Computed values

Calculations on SrP (Immm) with r2SCAN yield a magnetic moment of 0.00 μB per formula unit.

With r2SCAN, we obtain for Y2Cu17 (R-3m) a magnetic moment of 0.00 μB/formula unit.

With optB86b-vdW, we obtain for Nb3CrN4 (C2/m) (remark: not the ground state) a net magnetic moment of 2.37 μB per formula unit.

Calculations on MnGaO3 (Ibca) with r2SCAN yield a magnetic moment of 0.00 μB/formula unit.

Calculations on Am2SiO4(CO3) (P-1) with r2SCAN yield a M_tot of 12.00 μB per formula unit.

With PBE+U, we obtain for Pb2MnNiO5 (Ima2) (remark: another spin order may be lower) a magnetic moment of 5.00 μB per formula unit.

Calculations on Li2Mg2HgCd5 (R-3m) with r2SCAN yield a net moment per formula unit of 0.00 μB.

Calculations on Mn3InC (Pm-3m) with r2SCAN (remark: other calculations of this phase find no net moment) yield a total magnetic moment of 9.91 μB per formula unit.

Calculations on Hf7TcO16 (Fm-3m) with r2SCAN0 (remark: the magnetic order is undecided) yield a net moment per formula unit of 1.00 μB.

With r2SCAN+rVV10, we obtain for NbNF (Pmmn) a total spin moment per formula unit of 0.00 μB.

With r2SCAN, we obtain for CaLaCoO4 (P4/mmm) (remark: the magnetic order is undecided) a M_tot of 0.05 μB per formula unit.

Calculations on Ra2Ba2O(O2)3 (Pmma) with HSE06 yield a net moment of 0.00 μB/formula unit.

With r2SCAN, we obtain for SrPtCd (Pnma) a magnetic moment of 0.00 μB per formula unit.

With r2SCAN, we obtain for ScGa3N4 (Cm) a total magnetic moment of 0.00 μB per formula unit.

Calculations on Fe2NiSi (F-43m) with r2SCAN yield a total spin moment of 5.43 μB per formula unit.

With PBE+U, we obtain for CsKCr4O9 (C2/m) (remark: another spin order may be lower) a total magnetic moment per formula unit of 8.00 μB.